Compound & Space group & Case & Functional & Remark & Result \\
\hline
AlBa & R-3m & - & r²SCAN+rVV10 & - & permittivity at 633 nm (ε1) -2.0; permittivity at 633 nm (ε2) 14 \\
Ga$_2$InMg$_2$ & P4/mbm & - & r2SCAN meta-GGA & - & reflectance (450 nm) 82 %; reflectance (550 nm) 84 %; reflectance (633 nm) 86 %; reflectance (650 nm) 87 % \\
InPtPr & P-62m & - & r2SCAN meta-GGA & 4f moments left out & net magnetic moment 0.00 μB/atom \\
Rh$_5$FeSc$_6$ & Immm & - & r2SCAN meta-GGA & metallic, and in good metals electrons carry most of the heat & bulk over shear modulus 2.13; longitudinal sound speed 5.66 km/s; transverse sound speed 3.04 km/s; mean sound speed 3.39 km/s; Debye temperature 399 K; minimum lattice thermal conductivity 1.0 W/(m K) \\
Na$_2$DyWO$_8$P & Ibca & - & r2SCAN meta-GGA & - & electron density of states mass 4.1 m_e; effective density of conduction states at 300 K 2.1e+20 per cm³; distance to the next conduction band 0.00 eV; hole mass 12 m_e; hole density of states mass 13 m_e; effective density of valence states at 300 K 1.1e+21 per cm³ \\
Au$_2$LiNaF$_8$ & C2/m & +3.6% biaxial strain in the (001) plane & G0W0+BSE & - & binding energy of the lowest direct exciton 4.808 eV \\
Ti3Ga4 & I4/mmm & - & r2SCAN meta-GGA & - & electrons per atom (filled shells, Ti 3d) 2.9; band centre from the Fermi level (filled shells, Ti 3d) -1.42 eV; electrons per atom (filled shells, Ga 4s) 1.1; band centre from the Fermi level (filled shells, Ga 4s) -6.89 eV; electrons per atom (filled shells, Ga 4p) 2.4; band centre from the Fermi level (filled shells, Ga 4p) -3.26 eV \\
SnCdRb$_2$Te$_4$ & I-42m & temperature: 300 & r²SCAN+rVV10 & - & lattice thermal conductivity in its best direction at 300 K by the Boltzmann equation in r2SCAN 1.44 W/(m K); mean lattice thermal conductivity with one isotope of each element at 300 K by the Boltzmann equation in r2SCAN 1.00 W/(m K); share of the heat-carrying phonons' scattering that is by four-phonon collisions at 300 K by the Boltzmann equation in r2SCAN 10.1 %; free path beyond which half of the heat is carried at 300 K by the Boltzmann equation in r2SCAN 18.3 nm; lattice thermal conductivity along a at 300 K by the Boltzmann equation in r2SCAN 0.76 W/(m K); lattice thermal conductivity along b at 300 K by the Boltzmann equation in r2SCAN 0.76 W/(m K) \\